Calculated properties

PdMnAs6 (space group C2/m)
functional: r2SCAN
E_above_hull: 35 meV per atom
atomisation energy per atom: 3.27 eV/atom
electronic density of states at the Fermi level N(EF): 0.41 per eV per atom
bare Sommerfeld coefficient: 7.68 mJ/(mol K²)
ρ_calc: 6.38 g/cc

HfVCN (space group P4/nmm)
functional: PBEsol+DMFT
Sommerfeld constant: 4.960 mJ/(mol K²)

GaRuCoHf (space group F-43m)
functional: r2SCAN
E_above_hull: 18 meV per atom
atomisation energy per atom: 5.60 eV/atom
electronic density of states at the Fermi level N(EF): 0.08 per eV per atom
bare Sommerfeld coefficient: 0.72 mJ/(mol K²)
ρ_calc: 11.89 g/cc
formation energy per atom including spin-orbit coupling: -0.545 eV/atom

Ag2SrSe2 (space group P-3m1)
functional: PBEsol
entropy at 298.15 K: 227.75 J/(mol K)

CoPtSi2 (space group P21)
functional: PBEsol+DMFT
Sommerfeld constant: 4.256 mJ/(mol K²)

InScS3 (space group I41/amd)
functional: r²SCAN+rVV10, harmonic, at constant volume
constant-volume heat capacity at 298 K (r2SCAN, harmonic approximation): 113.0 J/(mol K)

CoCrV2 (space group P4/mmm)
functional: r2SCAN
E_above_hull: 42 meV per atom
atomisation energy per atom: 4.47 eV/atom
electronic density of states at the Fermi level N(EF): 0.77 per eV per atom
bare Sommerfeld coefficient: 7.28 mJ/(mol K²)
ρ_calc: 7.27 g/cc

SrCaPdAg (space group F-43m)
functional: r2SCAN
E_above_hull: 76 meV per atom
atomisation energy per atom: 3.12 eV/atom
electronic density of states at the Fermi level N(EF): 0.52 per eV per atom
bare Sommerfeld coefficient: 4.88 mJ/(mol K²)
ρ_calc: 5.59 g/cc